Computed values

Formula	Space group	Theory	Result
YLuSi2O7	C2/c	PBEsol	conventional cell volume 562.2 Å³; number of formula units Z 4
NdFe2Si2	I4/mmm	TM	conventional cell volume (Z = 2) 149.5 Å³
LiNi3(PO4)2	P-1	r²SCAN+U	conventional cell volume 130.8 Å³; number of formula units Z 1
HfO$_{2}$Pd	R$\bar{3}$m	r2SCAN	conventional cell volume (hexagonal axes, 12 atoms) 170.3 Å³
CaGeLi	Pnma	r2SCAN	conventional cell volume (12 atoms) 257.8 Å³; volume per atom 21.48 Å³
Cu$_{2}$S$_{2}$Se$_{2}$SiZn	P1	r²SCAN+rVV10	conventional cell volume 153.8 Å³; number of atoms in the cell 8
CaLa3	P-6m2	PBEsol	conventional cell volume (Z = 1) 143.5 Å³; volume per atom 35.87 Å³
layered LiO$_{2}$Rh	-	SCAN	conventional cell volume (hexagonal axes, Z = 3) 111.9 Å³; volume per atom 9.323 Å³